At the r²SCAN level, BaPt2P [Fddd] shows a cell volume V (Z = 8) of 837.3 Å³.
At the r²SCAN level, SrNbSb2 [R-3m] shows a unit-cell volume (hexagonal axes) of 337.6 Å³ and a number of formula units Z of 3.
According to BEEF-vdW, Ni2Ga2Se5 [P-3m1] has a volume of the unit cell (9 atoms) of 200.0 Å³ and a volume per atom of 22.23 Å³.
According to LDA, Ge4AsP3 [I4mm] has a conventional cell volume (16 atoms) of 283.9 Å³ and a volume per atom of 17.75 Å³.
At the r²SCAN level, dipotassium tetraiodozincate (K2ZnI4) [P21] shows a cell volume V of 588.4 Å³ and a number of atoms in the cell of 14.
At the r2SCAN+rVV10 level, face-centered cubic elemental ruthenium shows a volume of the conventional unit cell (4 atoms) of 54.11 Å³ and a volume per atom of 13.53 Å³.
According to GGA-PBEsol, Y2Ir2Co [Immm] has a volume of the unit cell of 187.3 Å³ and a number of formula units Z of 2.
According to LDA, HfTiV2O8 [Imm2] has a conventional cell volume of 246.0 Å³ and a number of formula units Z of 2.
According to r²SCAN, K3OsNb2O6(BO3)2 [Amm2] has a volume of the unit cell of 514.4 Å³, a number of formula units Z of 2 and a volume per atom of 12.86 Å³.
According to r²SCAN, YAu2Be2 [I4/mmm] has a unit cell volume of 166.2 Å³ and a number of atoms in the cell of 10.
At the r²SCAN level, Sc3MgRh2 [P4/mmm] shows a cell volume V (6 atoms) of 113.0 Å³ and a volume per atom of 18.84 Å³.
At the r²SCAN level, Hf2Rh [I4/mcm] shows a cell volume (Z = 4) of 233.3 Å³ and a volume per atom of 19.44 Å³.
At the r²SCAN level, half-Heusler MgNiBi [F-43m] shows a volume of the conventional unit cell (Z = 4) of 238.3 Å³.
At the vdW-DF3-opt1 level, Pb4ZnS3Se2 [I4mm] shows a cell volume of 507.4 Å³ and a number of formula units Z of 2.
At the PET-MAD-S 1.6+D3(BJ) (machine-learned potential) level, niobium monoarsenide (NbAs) [I41md] shows a cell volume of 138.0 Å³ and a number of atoms in the cell of 8.
According to r2SCAN+D3(BJ), HfSn4S4Se6 [P3m1] has a unit-cell volume of 371.4 Å³, a number of formula units Z of 1 and a volume per atom of 24.76 Å³.
At the r²SCAN level, barium metastannate (BaSnO3) [P63/mmc] shows a conventional cell volume (Z = 4) of 302.0 Å³.
According to r²SCAN, Ti6Si2B [P-62m] has a cell volume (Z = 1) of 131.2 Å³ and a volume per atom of 14.58 Å³.
According to r2SCAN+U, MnTiCl4 [C2/c] has a volume of the conventional unit cell (24 atoms) of 569.3 Å³.
According to GGA-PBEsol, chalcopyrite zinc tin diphosphide has a volume of the conventional unit cell of 356.8 Å³ and a number of formula units Z of 4.
According to r²SCAN, SrCuMnSe3 [P21/m] has a volume of the conventional unit cell (Z = 2) of 272.3 Å³ and a volume per atom of 22.69 Å³.
At the r2SCAN-L level, TeSe [F-43m] shows a cell volume V of 305.3 Å³ and a number of atoms in the cell of 8.
At the GGA-PBEsol level, α-tungsten monocarbide shows a unit-cell volume (2 atoms) of 20.65 Å³ and a volume per atom of 10.33 Å³.
According to AM05, dimagnesium silicate (Mg2SiO4) [Fd-3m] has a unit cell volume (Z = 8) of 529.1 Å³.